Calculated properties

When the (101̄1) facet of BaMg₂O₈P₂ (#147) (4.0 Å thick layer) is calculated with HISS, the surface electron affinity is 1.61 eV.

When Ag₂MgY₃ (#123) is calculated with r2SCAN, the partial DOS of Y 4d states at EF per eV and Y atom is 1.06 and the partial DOS of Ag 4d states at EF per eV and Ag atom is 0.060.